Calculations on the Mössbauer hyperfine parameters of 119Sn in C6H6ClO2PSn (P-1) with r2SCAN+rVV10 yield a chemical isomer shift of tin relative to SnO2 or CaSnO3 of 3.30 mm/s, a quadrupolar splitting for Sn of 1.86 mm/s, a principal EFG component Vzz at the Sn site of -22.3 ×10²¹ V/m² and an electric field gradient asymmetry η at the tin nucleus of 0.18.
Calculations on the Mössbauer hyperfine parameters of 119Sn in Mg2Pt5Sn (Pbam) with r2SCAN meta-GGA yield a chemical isomer shift of tin relative to SnO2 or CaSnO3 of 1.24 mm/s, a quadrupolar splitting for Sn of -0.64 mm/s, a principal EFG component Vzz at the Sn site of 7.53 ×10²¹ V/m² and an electric field gradient asymmetry η at the tin nucleus of 0.33.
Calculations on the Mössbauer hyperfine parameters of 119Sn in Au8Sn (Immm) with r2SCAN meta-GGA yield a chemical isomer shift of tin relative to SnO2 or CaSnO3 of 2.09 mm/s, a quadrupolar splitting for Sn of 0.07 mm/s, a principal EFG component Vzz at the Sn site of -0.79 ×10²¹ V/m² and an electric field gradient asymmetry η at the tin nucleus of 0.57.
With r2SCAN meta-GGA, we obtain for the Mössbauer hyperfine parameters of 119Sn in Al4SnS7 (Pmn2_1) a chemical isomer shift of tin relative to SnO2 or CaSnO3 of 3.58 mm/s, a quadrupolar splitting for Sn of 1.18 mm/s, a principal EFG component Vzz at the Sn site of -13.9 ×10²¹ V/m² and an electric field gradient asymmetry η at the tin nucleus of 0.43.
Calculations on the Mössbauer hyperfine parameters of 119Sn in Y3AuAl3Sn2 (P-62m) with r2SCAN meta-GGA yield a chemical isomer shift of tin relative to SnO2 or CaSnO3 of 1.80 mm/s, a quadrupolar splitting for Sn of 1.31 mm/s, a principal EFG component Vzz at the Sn site of -15.8 ×10²¹ V/m² and an electric field gradient asymmetry η at the tin nucleus of 0.00.
With r2SCAN meta-GGA, we obtain for the 119Sn Mössbauer spectrum of ZnSnVF6 (P-31c) a chemical isomer shift of tin relative to SnO2 or CaSnO3 of 4.60 mm/s, a quadrupolar splitting for Sn of 0.13 mm/s, a principal EFG component Vzz at the Sn site of -1.53 ×10²¹ V/m² and an electric field gradient asymmetry η at the tin nucleus of 0.00.
Calculations on the Mössbauer hyperfine parameters of 119Sn in Rb2SnCl4F2 (C2/m) with r2SCAN+rVV10 yield a chemical isomer shift of tin relative to SnO2 or CaSnO3 of 0.32 mm/s, a quadrupolar splitting for Sn of 0.41 mm/s, a principal EFG component Vzz at the Sn site of -4.94 ×10²¹ V/m² and an electric field gradient asymmetry η at the tin nucleus of 0.09.
With r2SCAN meta-GGA, we obtain for the 119Sn Mössbauer spectrum of Zr5AlSn2 (I4/mcm) a chemical isomer shift of tin relative to SnO2 or CaSnO3 of 1.66 mm/s, a quadrupolar splitting for Sn of -0.95 mm/s, a principal EFG component Vzz at the Sn site of 10.1 ×10²¹ V/m² and an electric field gradient asymmetry η at the tin nucleus of 0.92.
With r2SCAN meta-GGA, we obtain for the 119Sn Mössbauer spectrum of SnP2O7 (P21/c) a chemical isomer shift of tin relative to SnO2 or CaSnO3 of -0.37 mm/s, a quadrupolar splitting for Sn of 0.29 mm/s, a principal EFG component Vzz at the Sn site of -3.04 ×10²¹ V/m² and an electric field gradient asymmetry η at the tin nucleus of 0.94.
With r2SCAN meta-GGA, we obtain for the Mössbauer hyperfine parameters of 119Sn in IrIn2Sn (Cmcm) a chemical isomer shift of tin relative to SnO2 or CaSnO3 of 2.28 mm/s, a quadrupolar splitting for Sn of -2.39 mm/s, a principal EFG component Vzz at the Sn site of 27.6 ×10²¹ V/m² and an electric field gradient asymmetry η at the tin nucleus of 0.51.
Calculations on the Mössbauer hyperfine parameters of 119Sn in BaSnS2 (Pm) with r2SCAN+rVV10 yield a chemical isomer shift of tin relative to SnO2 or CaSnO3 of 2.93 mm/s, a quadrupolar splitting for Sn of 1.91 mm/s, a principal EFG component Vzz at the Sn site of -23.0 ×10²¹ V/m² and an electric field gradient asymmetry η at the tin nucleus of 0.17.
With r2SCAN meta-GGA, we obtain for the Mössbauer hyperfine parameters of 119Sn in NiRhCuSn (F-43m) a chemical isomer shift of tin relative to SnO2 or CaSnO3 of 1.30 mm/s and a quadrupolar splitting for Sn of 0.00 mm/s.